Simulation summary

Formula	Symmetry	Functional	Remark	Magnetic moment [μB per formula unit]
BaPt	P63/mmc	r2SCAN	-	0.00
TcMn2B	I-4	r2SCAN	-	0.03
Zr4PbC3	R-3m	r2SCAN	-	0.00
Li2HgSiO4	I-42m	HSE06	-	0.00
Ba5In2Se8	Cmcm	r²SCAN+rVV10	-	0.00
K2NiCl5	I4mm	mBJ	-	1.00
Fe5Co2Ni	Cmm2	SOGGA	another spin order may be lower	16.08
EuTa2WS6	P-6	r2SCAN	the magnetic order is undecided	7.0